First-principles data

ZrPtS₂Se₂ (P2/m); DFT (LDA); cell volume (Z = 1): 124.0 Å³
Cr₆BC₃ (Amm2); DFT (r2SCAN); cell volume: 184.4 Å³; number of formula units Z: 2
BaMgCu (P6̄m2); SG4; cell volume: 88.22 Å³; number of atoms in the cell: 3; volume per atom: 29.41 Å³
Ag₃Te (Pm3̄m); DFT (r2SCAN); cell volume (Z = 1): 80.48 Å³
Fe₃Ni₅ (Cmmm); SevenNet-l3i5 (machine-learned potential); cell volume: 178.3 Å³; number of atoms in the cell: 16
BC8 Ge; rev-vdW-DF2; cell volume: 359.3 Å³; number of atoms in the cell: 16; volume per atom: 22.46 Å³
Ni5GeSe2 (I4/mmm); r2SCAN+rVV10; cell volume (Z = 2): 229.0 Å³
Bi2IBr (C2/m); PBE+D3(BJ); cell volume: 598.3 Å³; number of formula units Z: 4
Na₂CrVSe₄ (P2/m); DFT (r2SCAN); cell volume (Z = 1): 166.8 Å³
Ni3AuO4 (P42mc); PBE+U; cell volume: 183.4 Å³; number of formula units Z: 2
CoNi₄Cu₃ (Cmmm); DFT (LDA); cell volume: 165.4 Å³; number of atoms in the cell: 16
Rb₃LiFeMoO₈ (P3m1); r2SCAN+U; cell volume: 242.1 Å³; number of atoms in the cell: 14